[DFT-r2SCAN] orthorhombic WMo2N (space group Pmma): cell volume = 1038 Å³, number of atoms in the cell = 80
[HISS] chalcopyrite MgSnAs2: cell volume = 436.2 Å³, number of formula units Z = 4
[DFT-PBEsol] orthorhombic Mg6As2BiSb (space group Fmm2): cell volume = 1085 Å³, number of atoms in the cell = 40
[DFT-r2SCAN] FeB4N4 (space group R-3m): cell volume (hexagonal axes, Z = 9) = 542.7 Å³
[DFT-r2SCAN] hexagonal Ti5Sn3 (space group P63/mcm): cell volume (Z = 2) = 303.7 Å³
[MACE-MPA-0 (machine-learned potential)] orthorhombic Nb2TiVO8 (space group Pmmm): cell volume (12 atoms) = 139.1 Å³
[r2SCAN+rVV10] orthorhombic Sr2AgSb (space group Amm2): cell volume = 259.1 Å³, number of atoms in the cell = 8
[DFT-PBEsol] LaMn2Sb2 (space group P-3m1) (remark: doubtful): cell volume = 123.4 Å³, number of atoms in the cell = 5
[AM05] trigonal Sc2CuIn3 (space group P3m1): cell volume = 124.4 Å³, number of atoms in the cell = 6, volume per atom = 20.74 Å³
[DFT (LDA)] rhombohedral Ga3AlAs4 (space group R3m): cell volume (hexagonal axes) = 531.5 Å³, number of formula units Z = 3
[MACE-MPA-0 (machine-learned potential)] orthorhombic Mo2GeSi3 (space group Amm2): cell volume = 167.7 Å³, number of formula units Z = 2, volume per atom = 13.98 Å³
[PET-OMat-S (machine-learned potential)] Mg3ZnO4 (space group Pm-3m): cell volume = 78.32 Å³, number of atoms in the cell = 8, volume per atom = 9.790 Å³
[WC] tetragonal Ba2SrZn (space group P4/mmm): cell volume (Z = 1) = 173.7 Å³
[r2SCAN+rVV10] orthorhombic InS (space group Cmce): cell volume (Z = 8) = 360.5 Å³
[DFT-PBEsol] trigonal Fe2Ni (space group P-3m1): cell volume (3 atoms) = 32.86 Å³
[PET-MAD-S 1.6 (machine-learned potential)] trigonal Mg4Se3Te (space group P3m1): cell volume = 224.8 Å³, number of formula units Z = 1